DFT results

| Formula | Symmetry | Functional | Result |
|---|---|---|---|
| rubidium calcium antimonide Rb4CaSb2 | R-3m, No. 166 | r2SCAN+rVV10 | lowest optical vibration 24 cm⁻¹; highest vibration at Γ, with the longitudinal shift 263 cm⁻¹; frequency of Ca in step with its own copies 148 cm⁻¹ |
| NaTlAl2Se4 | I422 | r2SCAN+rVV10 | lowest optical vibration 27 cm⁻¹; highest vibration at Γ, with the longitudinal shift 409 cm⁻¹; frequency of Na in step with its own copies 97 cm⁻¹ |
| gallium molybdenum oxide GaMoO4 | C2/m, No. 12 | r2SCAN+D4 | lowest optical vibration 107 cm⁻¹; highest vibration at Γ, with the longitudinal shift 854 cm⁻¹; total width of the hyperbolic ranges 654 cm⁻¹ |
| BN | Amm2 | r2SCAN+D4 | lowest optical vibration 314 cm⁻¹; highest vibration at Γ, with the longitudinal shift 1601 cm⁻¹; total width of the hyperbolic ranges 452 cm⁻¹ |
| terbium bismuth telluride TbBiTe3 | R3m, No. 160 | r2SCAN+rVV10 | lowest optical vibration 37 cm⁻¹; highest vibration at Γ, with the longitudinal shift 161 cm⁻¹ |
| PbGeBr2Cl2 | P21, No. 4 | r2SCAN+rVV10 | lowest optical vibration 27 cm⁻¹; highest vibration at Γ, with the longitudinal shift 321 cm⁻¹; total width of the hyperbolic ranges 165 cm⁻¹; lowest polar vibration 27 cm⁻¹ |
| barium calcium bromide Ba3CaBr8 | P-43m, No. 215 | r2SCAN+rVV10 | lowest optical vibration 22 cm⁻¹; top vibration frequency 187 cm⁻¹ |
| NaSnP | P63mc | r2SCAN+rVV10 | lowest optical vibration 40 cm⁻¹; highest vibration at Γ, with the longitudinal shift 326 cm⁻¹; frequency of Na in step with its own copies 135 cm⁻¹ |
| Mg2BeBr6 | P-31m | r2SCAN+rVV10 | lowest optical vibration 48 cm⁻¹; highest vibration at Γ, with the longitudinal shift 388 cm⁻¹; total width of the hyperbolic ranges 249 cm⁻¹ |
| gallium sulfide Ga2S3 | C2/m, No. 12 | r2SCAN+rVV10 | lowest optical vibration -52 cm⁻¹; highest vibration at Γ, with the longitudinal shift 425 cm⁻¹ |
| barium chloride BaCl2 | P-62m, No. 189 | r2SCAN+rVV10 | lowest optical vibration 47 cm⁻¹; highest vibration at Γ, with the longitudinal shift 231 cm⁻¹; total width of the hyperbolic ranges 73 cm⁻¹ |
| potassium sodium chloride K10Na9Cl19 | C2/m, No. 12 | r2SCAN+rVV10 | lowest optical vibration 41 cm⁻¹; highest vibration at Γ, with the longitudinal shift 247 cm⁻¹; frequency of Na in step with its own copies 126 cm⁻¹ |
| CdC2O4 | P21/c | r2SCAN+D4 | lowest optical vibration 84 cm⁻¹; highest vibration at Γ, with the longitudinal shift 1746 cm⁻¹; total width of the hyperbolic ranges 369 cm⁻¹; lowest polar vibration 86 cm⁻¹ |
| Ca(SCN)Cl | Pnma, No. 62 | r2SCAN+rVV10 | lowest optical vibration 64 cm⁻¹; highest vibration at Γ, with the longitudinal shift 2148 cm⁻¹; total width of the hyperbolic ranges 120 cm⁻¹; lowest polar vibration 149 cm⁻¹ |
| WMoO6 | Pc | r2SCAN+rVV10 | lowest optical vibration 57 cm⁻¹; highest vibration at Γ, with the longitudinal shift 1054 cm⁻¹ |
| TaO2(ClO2) | P21/m, No. 11 | r2SCAN+rVV10 | lowest optical vibration -82 cm⁻¹; highest vibration at Γ, with the longitudinal shift 942 cm⁻¹ |
| radium strontium chloride Ra2SrCl6 | P-3m1, No. 164 | r2SCAN+rVV10 | lowest optical vibration 37 cm⁻¹; top vibration frequency 221 cm⁻¹ |
| WO2Br2 | Cc, No. 9 | r2SCAN+rVV10 | lowest optical vibration 50 cm⁻¹; highest vibration at Γ, with the longitudinal shift 962 cm⁻¹ |
| CsCl-type TlCl | - | r2SCAN+rVV10 | lowest optical vibration 61 cm⁻¹; highest vibration at Γ, with the longitudinal shift 169 cm⁻¹ |
| cadmium beryllium bromide CdBe2Br6 | Pmm2, No. 25 | r2SCAN+rVV10 | lowest optical vibration 20 cm⁻¹; highest vibration at Γ, with the longitudinal shift 580 cm⁻¹; total width of the hyperbolic ranges 209 cm⁻¹ |
| potassium actinium oxide KAcO2 | R-3m, No. 166 | r2SCAN+rVV10 | lowest optical vibration 85 cm⁻¹; highest vibration at Γ, with the longitudinal shift 469 cm⁻¹; total width of the hyperbolic ranges 129 cm⁻¹; lowest polar vibration 85 cm⁻¹ |
| AlNb(CN2)4 | P2/c | r2SCAN+D4 | lowest optical vibration 88 cm⁻¹; highest vibration at Γ, with the longitudinal shift 2303 cm⁻¹; total width of the hyperbolic ranges 506 cm⁻¹; lowest polar vibration 225 cm⁻¹ |
| barium platinum selenide BaPtSe6 | R-3, No. 148 | r2SCAN+rVV10 | lowest optical vibration 58 cm⁻¹; highest vibration at Γ, with the longitudinal shift 271 cm⁻¹; frequency of Ba in step with its own copies 76 cm⁻¹ |
| Pb5I2F8 | R3m | r2SCAN+rVV10 | lowest optical vibration -32 cm⁻¹; top vibration frequency 402 cm⁻¹ |
| KNb(BO3)2 | R-3c, No. 167 | r2SCAN+rVV10 | lowest optical vibration 46 cm⁻¹; highest vibration at Γ, with the longitudinal shift 1436 cm⁻¹; total width of the hyperbolic ranges 459 cm⁻¹; lowest polar vibration 126 cm⁻¹ |
| AgC2N3 | P3121, No. 152 | r2SCAN+rVV10 | lowest optical vibration 14 cm⁻¹; highest vibration at Γ, with the longitudinal shift 2388 cm⁻¹; total width of the hyperbolic ranges 170 cm⁻¹; lowest polar vibration 33 cm⁻¹ |
| BiInTe3 | R3m | r2SCAN+rVV10 | lowest optical vibration 34 cm⁻¹; highest vibration at Γ, with the longitudinal shift 158 cm⁻¹ |
| lithium lead lanthanum selenide LiPbLaSe3 | Imm2, No. 44 | r2SCAN+rVV10 | lowest optical vibration -20 cm⁻¹; highest vibration at Γ, with the longitudinal shift 238 cm⁻¹ |
| cubic CsPbBr3 | Pm-3m | r2SCAN+rVV10 | lowest optical vibration 17 cm⁻¹; highest vibration at Γ, with the longitudinal shift 168 cm⁻¹ |
| strontium silver bismuth selenide Sr2AgBiSe4 | Cmmm, No. 65 | r2SCAN+rVV10 | lowest optical vibration -37 cm⁻¹; highest vibration at Γ, with the longitudinal shift 201 cm⁻¹ |
| NaAlSeS | Pna21 | r2SCAN+rVV10 | lowest optical vibration 55 cm⁻¹; highest vibration at Γ, with the longitudinal shift 502 cm⁻¹; frequency of Na in step with its own copies 165 cm⁻¹ |
| InOCl | Pmmn, No. 59 | r2SCAN+rVV10 | lowest optical vibration 78 cm⁻¹; highest vibration at Γ, with the longitudinal shift 641 cm⁻¹; total width of the hyperbolic ranges 341 cm⁻¹ |